SiSn (Sn fraction 0.09375)/SiGe (Ge fraction 0.03125) heterojunction on a (001) Si substrate
functional: HSE06 + spin-orbit coupling
electron barrier from Si$_{0.90625}$Sn$_{0.09375}$ into Si$_{0.96875}$Ge$_{0.03125}$: 0.0370 eV
hole barrier from Si$_{0.90625}$Sn$_{0.09375}$ into Si$_{0.96875}$Ge$_{0.03125}$: 0.368 eV
computed bandgap of Si$_{0.90625}$Sn$_{0.09375}$: 0.693 eV
computed bandgap of Si$_{0.96875}$Ge$_{0.03125}$: 1.10 eV

InAs/Hg$_{0.125}$Zn$_{0.375}$Cd$_{0.5}$Se$_{0.5625}$Te$_{0.4375}$ heterojunction on a (110) InAs substrate
functional: HSE06 + spin-orbit coupling
remark: this method failed a lab check: barrier for electrons
electron barrier from InAs into Hg$_{0.125}$Zn$_{0.375}$Cd$_{0.5}$Se$_{0.5625}$Te$_{0.4375}$: 0.542 eV

In0.25Ga0.75As0.625P0.375/GaAs on GaAs(001)
functional: HSE06 + spin-orbit coupling
electron barrier from In$_{0.25}$Ga$_{0.75}$As$_{0.625}$P$_{0.375}$ into GaAs: 0.028 eV
hole barrier from In$_{0.25}$Ga$_{0.75}$As$_{0.625}$P$_{0.375}$ into GaAs: -0.104 eV
computed bandgap of In$_{0.25}$Ga$_{0.75}$As$_{0.625}$P$_{0.375}$: 1.380 eV
computed bandgap of GaAs: 1.304 eV

GaAsSb (Sb fraction 0.0625)/InAlAs (In fraction 0.0625) heterojunction on a (001) GaAs$_{0.8125}$P$_{0.1875}$ substrate
functional: HSE06 + spin-orbit coupling
electron barrier from GaAs$_{0.9375}$Sb$_{0.0625}$ into In$_{0.0625}$Al$_{0.9375}$As: 0.059 eV
hole barrier from GaAs$_{0.9375}$Sb$_{0.0625}$ into In$_{0.0625}$Al$_{0.9375}$As: 0.634 eV
computed bandgap of GaAs$_{0.9375}$Sb$_{0.0625}$: 1.168 eV
computed bandgap of In$_{0.0625}$Al$_{0.9375}$As: 1.861 eV

InGaAs (In fraction 0.0625)/AlPSb (Sb fraction 0.375) heterojunction on a (001) In$_{0.0625}$Ga$_{0.9375}$As substrate
functional: HSE06 + spin-orbit coupling
electron barrier from In$_{0.0625}$Ga$_{0.9375}$As into AlP$_{0.625}$Sb$_{0.375}$: 0.0983 eV
hole barrier from In$_{0.0625}$Ga$_{0.9375}$As into AlP$_{0.625}$Sb$_{0.375}$: 0.0984 eV
computed bandgap of In$_{0.0625}$Ga$_{0.9375}$As: 1.17 eV
computed bandgap of AlP$_{0.625}$Sb$_{0.375}$: 1.37 eV

In0.625Al0.25Ga0.125As/In0.125Ga0.875As0.5Sb0.5 on InP(001)
functional: HSE06 + spin-orbit coupling
electron barrier from In$_{0.625}$Al$_{0.25}$Ga$_{0.125}$As into In$_{0.125}$Ga$_{0.875}$As$_{0.5}$Sb$_{0.5}$: 0.265 eV
hole barrier from In$_{0.625}$Al$_{0.25}$Ga$_{0.125}$As into In$_{0.125}$Ga$_{0.875}$As$_{0.5}$Sb$_{0.5}$: -0.537 eV
computed bandgap of In$_{0.625}$Al$_{0.25}$Ga$_{0.125}$As: 0.924 eV
computed bandgap of In$_{0.125}$Ga$_{0.875}$As$_{0.5}$Sb$_{0.5}$: 0.652 eV

SrHfO$_{3}$/LaScO$_{3}$ heterojunction on a (001) SrHfO$_{3}$ substrate
functional: a dielectric-dependent hybrid + spin-orbit coupling
remark: this method failed a lab check: barrier for electrons
electron barrier from SrHfO$_{3}$ into LaScO$_{3}$: 0.173 eV

ZnTe/MgSe heterojunction on a (001) ZnTe substrate
functional: HSE06 + spin-orbit coupling
electron barrier from ZnTe into MgSe: -0.248 eV
hole barrier from ZnTe into MgSe: 1.65 eV
computed bandgap of ZnTe: 1.99 eV
computed bandgap of MgSe: 3.39 eV

KNbO3/K0.5Na0.5Ta0.5Sb0.5O3 on K0.5Na0.5Ta0.5Sb0.5O3(001)
functional: a dielectric-dependent hybrid + spin-orbit coupling
remark: this method failed a lab check: barrier for electrons
electron barrier from KNbO$_{3}$ into K$_{0.5}$Na$_{0.5}$Ta$_{0.5}$Sb$_{0.5}$O$_{3}$: 1.903 eV

InAlAs (In fraction 0.5625)/In$_{0.75}$Al$_{0.25}$As$_{0.625}$P$_{0.375}$ heterojunction on a (001) InP substrate
functional: HSE06 + spin-orbit coupling
electron barrier from In$_{0.5625}$Al$_{0.4375}$As into In$_{0.75}$Al$_{0.25}$As$_{0.625}$P$_{0.375}$: -0.097 eV
hole barrier from In$_{0.5625}$Al$_{0.4375}$As into In$_{0.75}$Al$_{0.25}$As$_{0.625}$P$_{0.375}$: 0.038 eV
computed bandgap of In$_{0.5625}$Al$_{0.4375}$As: 1.293 eV
computed bandgap of In$_{0.75}$Al$_{0.25}$As$_{0.625}$P$_{0.375}$: 1.234 eV

AlSb/In$_{0.4375}$Al$_{0.5625}$As$_{0.1875}$Sb$_{0.8125}$ heterojunction on a (001) GaSb substrate
functional: HSE06 + spin-orbit coupling
electron barrier from AlSb into In$_{0.4375}$Al$_{0.5625}$As$_{0.1875}$Sb$_{0.8125}$: -0.186 eV
hole barrier from AlSb into In$_{0.4375}$Al$_{0.5625}$As$_{0.1875}$Sb$_{0.8125}$: -0.184 eV
computed bandgap of AlSb: 1.456 eV
computed bandgap of In$_{0.4375}$Al$_{0.5625}$As$_{0.1875}$Sb$_{0.8125}$: 1.087 eV

LaAl$_{0.25}$Y$_{0.75}$O$_{3}$/LaScO$_{3}$ heterojunction on a (001) LaScO$_{3}$ substrate
functional: a dielectric-dependent hybrid + spin-orbit coupling
remark: this method failed a lab check: barrier for electrons
electron barrier from LaAl$_{0.25}$Y$_{0.75}$O$_{3}$ into LaScO$_{3}$: -0.551 eV

Ge0.875Sn0.125/Si0.875Sn0.125 on Si0.25Ge0.75(001)
functional: HSE06 + spin-orbit coupling
electron barrier from Ge$_{0.875}$Sn$_{0.125}$ into Si$_{0.875}$Sn$_{0.125}$: -0.336 eV
hole barrier from Ge$_{0.875}$Sn$_{0.125}$ into Si$_{0.875}$Sn$_{0.125}$: 0.764 eV
computed bandgap of Si$_{0.875}$Sn$_{0.125}$: 0.768 eV

LaInO3/SrZrO3 on PrScO3(001)
functional: a dielectric-dependent hybrid + spin-orbit coupling
remark: this method failed a lab check: barrier for electrons
electron barrier from LaInO$_{3}$ into SrZrO$_{3}$: 0.267 eV

Al$_{0.8125}$Ga$_{0.1875}$As$_{0.125}$Sb$_{0.875}$/In$_{0.8125}$Ga$_{0.1875}$As$_{0.5}$Sb$_{0.5}$ heterojunction on a (001) AlSb substrate
functional: HSE06 + spin-orbit coupling
electron barrier from Al$_{0.8125}$Ga$_{0.1875}$As$_{0.125}$Sb$_{0.875}$ into In$_{0.8125}$Ga$_{0.1875}$As$_{0.5}$Sb$_{0.5}$: -1.012 eV
hole barrier from Al$_{0.8125}$Ga$_{0.1875}$As$_{0.125}$Sb$_{0.875}$ into In$_{0.8125}$Ga$_{0.1875}$As$_{0.5}$Sb$_{0.5}$: -0.184 eV
computed bandgap of Al$_{0.8125}$Ga$_{0.1875}$As$_{0.125}$Sb$_{0.875}$: 1.321 eV
computed bandgap of In$_{0.8125}$Ga$_{0.1875}$As$_{0.5}$Sb$_{0.5}$: 0.125 eV

β-(In0.25Ga0.75)2O3/β-Al0.25In0.25Ga1.5O3 heterojunction on a (001) β-(In0.25Ga0.75)2O3 substrate
functional: a dielectric-dependent hybrid + spin-orbit coupling
electron barrier from β-(In0.25Ga0.75)2O3 into β-Al0.25In0.25Ga1.5O3: 0.201 eV
computed bandgap of β-(In0.25Ga0.75)2O3: 4.404 eV
computed bandgap of β-Al$_{0.25}$In$_{0.25}$Ga$_{1.5}$O$_{3}$: 4.612 eV

β-(Al0.125Ga0.875)2O3/β-(Al0.375Ga0.625)2O3 heterojunction on a (010) β-(Al0.375Ga0.625)2O3 substrate
functional: a dielectric-dependent hybrid + spin-orbit coupling
electron barrier from β-(Al0.125Ga0.875)2O3 into β-(Al0.375Ga0.625)2O3: 0.556 eV
computed bandgap of β-(Al0.125Ga0.875)2O3: 5.424 eV
computed bandgap of β-(Al0.375Ga0.625)2O3: 5.973 eV

SiGe (Ge fraction 0.96875)/SiGe (Ge fraction 0.375) heterojunction on a (001) Ge$_{0.9}$Sn$_{0.1}$ substrate
functional: HSE06 + spin-orbit coupling
electron barrier from Si$_{0.03125}$Ge$_{0.96875}$ into Si$_{0.625}$Ge$_{0.375}$: -0.500 eV
hole barrier from Si$_{0.03125}$Ge$_{0.96875}$ into Si$_{0.625}$Ge$_{0.375}$: 0.282 eV
computed bandgap of Si$_{0.03125}$Ge$_{0.96875}$: 0.548 eV
computed bandgap of Si$_{0.625}$Ge$_{0.375}$: 0.330 eV

InAs0.9375Sb0.0625/Al0.125Ga0.875Sb on InAs(001)
functional: HSE06 + spin-orbit coupling
electron barrier from InAs$_{0.9375}$Sb$_{0.0625}$ into Al$_{0.125}$Ga$_{0.875}$Sb: 0.987 eV
hole barrier from InAs$_{0.9375}$Sb$_{0.0625}$ into Al$_{0.125}$Ga$_{0.875}$Sb: -0.466 eV
computed bandgap of InAs$_{0.9375}$Sb$_{0.0625}$: 0.212 eV
computed bandgap of Al$_{0.125}$Ga$_{0.875}$Sb: 0.733 eV

In0.25Ga0.75N/Al0.6875Ga0.3125N on GaN(0001)
functional: HSE06 + spin-orbit coupling
electron barrier from In$_{0.25}$Ga$_{0.75}$N into Al$_{0.6875}$Ga$_{0.3125}$N: 1.481 eV
computed bandgap of In$_{0.25}$Ga$_{0.75}$N: 2.295 eV
computed bandgap of Al$_{0.6875}$Ga$_{0.3125}$N: 4.447 eV

ZnSe/AlGaAs (Al fraction 0.75) heterojunction on a (110) Ge substrate
functional: HSE06 + spin-orbit coupling
remark: this method failed a lab check: barrier for electrons
electron barrier from ZnSe into Al$_{0.75}$Ga$_{0.25}$As: 0.274 eV

InP0.75Sb0.25/GaSb on AlP0.125Sb0.875(001)
functional: HSE06 + spin-orbit coupling
electron barrier from InP$_{0.75}$Sb$_{0.25}$ into GaSb: 0.510 eV
hole barrier from InP$_{0.75}$Sb$_{0.25}$ into GaSb: -0.560 eV
computed bandgap of InP$_{0.75}$Sb$_{0.25}$: 0.662 eV
computed bandgap of GaSb: 0.612 eV

AlGaAs (Al fraction 0.8125)/Ge heterojunction on a (110) Ge substrate
functional: HSE06 + spin-orbit coupling
remark: this method failed a lab check: barrier for electrons
electron barrier from Al$_{0.8125}$Ga$_{0.1875}$As into Ge: -0.112 eV

AlGaP (Al fraction 0.8125)/GaAs heterojunction on a (001) GaAs substrate
functional: HSE06 + spin-orbit coupling
electron barrier from Al$_{0.8125}$Ga$_{0.1875}$P into GaAs: 0.239 eV
hole barrier from Al$_{0.8125}$Ga$_{0.1875}$P into GaAs: -0.788 eV
computed bandgap of Al$_{0.8125}$Ga$_{0.1875}$P: 1.85 eV
computed bandgap of GaAs: 1.30 eV

Sr0.5Pb0.5SnO3/Ba0.5Sr0.5Hf0.75Ti0.25O3 on Ba0.5Sr0.5Hf0.75Ti0.25O3(001)
functional: a dielectric-dependent hybrid + spin-orbit coupling
remark: this method failed a lab check: barrier for electrons
electron barrier from Sr$_{0.5}$Pb$_{0.5}$SnO$_{3}$ into Ba$_{0.5}$Sr$_{0.5}$Hf$_{0.75}$Ti$_{0.25}$O$_{3}$: 0.755 eV

PbZrO$_{3}$/Sr$_{0.5}$Ca$_{0.5}$ZrO$_{3}$ heterojunction on a (001) PbZrO$_{3}$ substrate
functional: a dielectric-dependent hybrid + spin-orbit coupling
remark: this method failed a lab check: barrier for electrons
electron barrier from PbZrO$_{3}$ into Sr$_{0.5}$Ca$_{0.5}$ZrO$_{3}$: 1.198 eV

CdSTe (Te fraction 0.4375)/ZnTe heterojunction on a (001) GaSb substrate
functional: HSE06 + spin-orbit coupling
electron barrier from CdS$_{0.5625}$Te$_{0.4375}$ into ZnTe: 1.105 eV
hole barrier from CdS$_{0.5625}$Te$_{0.4375}$ into ZnTe: -0.455 eV
computed bandgap of CdS$_{0.5625}$Te$_{0.4375}$: 1.308 eV
computed bandgap of ZnTe: 1.959 eV

Al0.1875Ga0.8125N/In0.1875Al0.8125N on GaN(0001)
functional: HSE06 + spin-orbit coupling
electron barrier from Al$_{0.1875}$Ga$_{0.8125}$N into In$_{0.1875}$Al$_{0.8125}$N: 0.085 eV
computed bandgap of Al$_{0.1875}$Ga$_{0.8125}$N: 3.572 eV
computed bandgap of In$_{0.1875}$Al$_{0.8125}$N: 3.668 eV

In0.75Ga0.25P/In0.6875Al0.3125As0.5P0.5 on InP(001)
functional: HSE06 + spin-orbit coupling
electron barrier from In$_{0.75}$Ga$_{0.25}$P into In$_{0.6875}$Al$_{0.3125}$As$_{0.5}$P$_{0.5}$: 0.142 eV
hole barrier from In$_{0.75}$Ga$_{0.25}$P into In$_{0.6875}$Al$_{0.3125}$As$_{0.5}$P$_{0.5}$: -0.027 eV
computed bandgap of In$_{0.75}$Ga$_{0.25}$P: 1.337 eV
computed bandgap of In$_{0.6875}$Al$_{0.3125}$As$_{0.5}$P$_{0.5}$: 1.453 eV

K0.5Na0.5TaO3/YAl0.5Sc0.5O3 on SrTiO3(001)
functional: a dielectric-dependent hybrid + spin-orbit coupling
remark: this method failed a lab check: barrier for electrons
electron barrier from K$_{0.5}$Na$_{0.5}$TaO$_{3}$ into YAl$_{0.5}$Sc$_{0.5}$O$_{3}$: 2.832 eV

In0.1875Al0.25Ga0.5625As0.375P0.625/In0.375Al0.5Ga0.125P0.9375Sb0.0625 on GaAs(110)
functional: HSE06 + spin-orbit coupling
electron barrier from In$_{0.1875}$Al$_{0.25}$Ga$_{0.5625}$As$_{0.375}$P$_{0.625}$ into In$_{0.375}$Al$_{0.5}$Ga$_{0.125}$P$_{0.9375}$Sb$_{0.0625}$: -0.214 eV
hole barrier from In$_{0.1875}$Al$_{0.25}$Ga$_{0.5625}$As$_{0.375}$P$_{0.625}$ into In$_{0.375}$Al$_{0.5}$Ga$_{0.125}$P$_{0.9375}$Sb$_{0.0625}$: 0.108 eV
computed bandgap of In$_{0.1875}$Al$_{0.25}$Ga$_{0.5625}$As$_{0.375}$P$_{0.625}$: 2.021 eV
computed bandgap of In$_{0.375}$Al$_{0.5}$Ga$_{0.125}$P$_{0.9375}$Sb$_{0.0625}$: 1.915 eV

InP/InGaP (In fraction 0.625) heterojunction on a (001) In$_{0.625}$Ga$_{0.375}$P substrate
functional: HSE06 + spin-orbit coupling
electron barrier from InP into In$_{0.625}$Ga$_{0.375}$P: 0.173 eV
hole barrier from InP into In$_{0.625}$Ga$_{0.375}$P: 0.124 eV
computed bandgap of InP: 1.42 eV
computed bandgap of In$_{0.625}$Ga$_{0.375}$P: 1.71 eV